First-principles data

Formula & Symmetry & Theory & Remark & Magnetic moment [μB/formula unit] \\
\hline
Sr$_{2}$MnOF$_{5}$ & C2/m, monoclinic & r2SCAN+U & - & 0.00 \\
RhSnS & P2$_{1}$/c, monoclinic & DFT (r2SCAN) & - & 0.00 \\
Ti$_{2}$VIr$_{2}$CuGa$_{2}$ & P$\bar{4}$m2, tetragonal & HISS & another spin order may be lower & 2.08 \\
L21 Co$_{2}$MnGe & - & rVV10 & - & 5.0 \\
MnFe$_{11}$Ir$_{4}$ & Pm$\bar{3}$m, cubic & WC & another spin order may be lower & 35.00 \\
BaPdPb & P6$_{3}$/mmc, hexagonal & DFT (PBE) & - & 0.28 \\
Ba$_{2}$ZrTiO$_{6}$ & Fm$\bar{3}$m, cubic & DFT (r2SCAN) & - & 0.00 \\
CsNa2P11 & P21 & DFT (r2SCAN) & - & 0.00 \\
SrNb$_{2}$O$_{6}$ & C2/c, monoclinic & DFT (r2SCAN) & - & 0.00 \\
pseudobrookite Fe$_{2}$TiO$_{5}$ & - & r2SCAN+U & - & 0.00 \\
Rb$_{3}$BS$_{3}$ & P2$_{1}$/c, monoclinic & r2SCAN+rVV10 & - & 0.00 \\
RhPd$_{4}$ & I4/m, tetragonal & DFT (r2SCAN) & - & 3.12 \\
Rh$_{3}$MnAs$_{4}$ & Pm, monoclinic & AM05 & other calculations of this phase find no net moment & 1.00 \\
Sc3AgGa2 & P-3m1 & DFT (r2SCAN) & - & 0.00 \\
Co$_{2}$GaGe & Fm$\bar{3}$m, cubic & DFT (r2SCAN) & - & 1.40 \\
NaGeOsO$_{5}$ & C2/c, monoclinic & r2SCAN+rVV10 & - & 0.00 \\
AuAl & Cmcm, orthorhombic & DFT (r2SCAN) & - & 0.00 \\
MnFeO$_{3}$(OH) & Pm, monoclinic & r2SCAN+U & - & 0.00 \\
Sr$_{2}$OTe & P4/nmm, tetragonal & r2SCAN+rVV10 & - & 0.00 \\
delafossite AgCrO$_{2}$ & R$\bar{3}$m, rhombohedral & r2SCAN+U+rVV10 & - & 0.00 \\
CuV8O20 & P-1 & DFT (r2SCAN) & the magnetic order is undecided & 1.00 \\
LiCo$_{2}$ & Fd$\bar{3}$m, cubic & DFT (PBE) & - & 3.10 \\
Li$_{5}$Ni$_{2}$Fe$_{5}$O$_{12}$ & C2, monoclinic & PBE+U & other calculations of this phase find no net moment & 9.00 \\
MgBe$_{2}$P$_{2}$ & P$\bar{3}$m1, trigonal & r2SCANh & - & 0.00 \\